[r2SCAN+rVV10] V2Te9(110) surface (C2/c), outermost layer 2 Te, subsurface V: average surface stress (f_xx + f_yy)/2 (positive in tension) = 0.2 N/m
[r²SCAN] Sc4PdPt2(10-11) surface (R-3m), outermost layer Sc, subsurface Pt, Sc and Pd: average surface stress (f_xx + f_yy)/2 (positive in tension) = 0.4 N/m
[r²SCAN] BaSrTi2O6(100) surface (I4mm), outermost layer a half-occupied layer of O, subsurface BaSrTi2O2: average surface stress (f_xx + f_yy)/2 (positive in tension) = 0.2 N/m
[r²SCAN] paramontroseite VO2 (Pnma), (001) surface, ending in O over O and V: average surface stress (f_xx + f_yy)/2 (positive in tension) = -1.6 N/m
[r²SCAN] EuCuOSe (P4/nmm), (001) surface, ending in half a plane of Cu over Se: average surface stress (f_xx + f_yy)/2 (positive in tension) = -0.8 N/m
[r²SCAN] ThCr2Si2-type BaRu2As2(103) surface (I4/mmm), outermost layer Ru, subsurface As: average surface stress (f_xx + f_yy)/2 (positive in tension) = 0.7 N/m
[r²SCAN] Rb2NbF6(0001) surface (P-3m1), outermost layer Rb, subsurface 3 F: average surface stress (f_xx + f_yy)/2 (positive in tension) = 0.0 N/m
[r²SCAN] LaCrS3 (Pnma), (100) surface, ending in S over La: average surface stress (f_xx + f_yy)/2 (positive in tension) = 0.9 N/m
[r2SCAN+rVV10] ZrS3 (P21/m), (101) surface, ending in S over S and ZrS: average surface stress (f_xx + f_yy)/2 (positive in tension) = 0.2 N/m
[r²SCAN] Mn3GeC (Pm-3m), (110) surface, ending in half a plane of Mn over MnGeC: average surface stress (f_xx + f_yy)/2 (positive in tension) = 1.2 N/m